{"compound": "LaNi2GaSb", "space_group": "#129", "system": "121Sb Mössbauer spectrum", "method": "DFT-r2SCAN", "isomer shift against InSb (Sb) [mm/s]": 2.15, "quadrupole coupling (Sb) [mm/s]": -2.25, "field gradient Vzz (Sb) [×10²¹ V/m²]": 5.14, "field gradient's asymmetry (Sb)": 0.00}
{"compound": "Pd9Si2Sb", "space_group": "#123", "system": "121Sb Mössbauer spectrum", "method": "DFT-r2SCAN", "isomer shift against InSb (Sb) [mm/s]": 0.38, "quadrupole coupling (Sb) [mm/s]": -2.14, "field gradient Vzz (Sb) [×10²¹ V/m²]": 4.89, "field gradient's asymmetry (Sb)": 0.00}
{"compound": "Pd8AuSb2", "space_group": "#8", "system": "121Sb Mössbauer spectrum", "method": "DFT-r2SCAN", "isomer shift against InSb (Sb) [mm/s]": 1.68, "quadrupole coupling (Sb) [mm/s]": 2.51, "field gradient Vzz (Sb) [×10²¹ V/m²]": -5.71, "field gradient's asymmetry (Sb)": 0.05}
{"compound": "BaPd5Sb2", "space_group": "#71", "system": "121Sb Mössbauer spectrum", "method": "DFT-r2SCAN", "isomer shift against InSb (Sb) [mm/s]": 1.47, "quadrupole coupling (Sb) [mm/s]": 8.19, "field gradient Vzz (Sb) [×10²¹ V/m²]": -18.7, "field gradient's asymmetry (Sb)": 0.84}
{"compound": "Rb2Li4BiSb", "space_group": "#25", "system": "121Sb Mössbauer spectrum", "method": "r²SCAN+rVV10", "isomer shift against InSb (Sb) [mm/s]": 1.65, "quadrupole coupling (Sb) [mm/s]": -2.89, "field gradient Vzz (Sb) [×10²¹ V/m²]": 6.59, "field gradient's asymmetry (Sb)": 0.33}
{"compound": "MoSb4O12", "space_group": "#139", "system": "121Sb Mössbauer spectrum", "method": "DFT-r2SCAN", "isomer shift against InSb (Sb) [mm/s]": 8.33, "quadrupole coupling (Sb) [mm/s]": 6.07, "field gradient Vzz (Sb) [×10²¹ V/m²]": -13.8, "field gradient's asymmetry (Sb)": 0.70}
{"compound": "Y2SbTe", "space_group": "#160", "system": "121Sb Mössbauer spectrum", "method": "r²SCAN+rVV10", "isomer shift against InSb (Sb) [mm/s]": 1.58, "quadrupole coupling (Sb) [mm/s]": -1.13, "field gradient Vzz (Sb) [×10²¹ V/m²]": 2.57, "field gradient's asymmetry (Sb)": 0.00}
{"compound": "RbSbTeO6", "space_group": "#149", "system": "121Sb Mössbauer spectrum", "method": "DFT-r2SCAN", "isomer shift against InSb (Sb) [mm/s]": 7.79, "quadrupole coupling (Sb) [mm/s]": -2.07, "field gradient Vzz (Sb) [×10²¹ V/m²]": 4.73, "field gradient's asymmetry (Sb)": 0.00}
{"compound": "Zr6NiSb2", "space_group": "#189", "system": "121Sb Mössbauer spectrum", "method": "DFT-r2SCAN", "isomer shift against InSb (Sb) [mm/s]": 2.12, "quadrupole coupling (Sb) [mm/s]": -0.75, "field gradient Vzz (Sb) [×10²¹ V/m²]": 1.70, "field gradient's asymmetry (Sb)": 0.00}
{"compound": "Ni6Cu5Sb", "space_group": "#10", "system": "121Sb Mössbauer spectrum", "method": "DFT-r2SCAN", "isomer shift against InSb (Sb) [mm/s]": 3.06, "quadrupole coupling (Sb) [mm/s]": 2.35, "field gradient Vzz (Sb) [×10²¹ V/m²]": -5.37, "field gradient's asymmetry (Sb)": 0.15}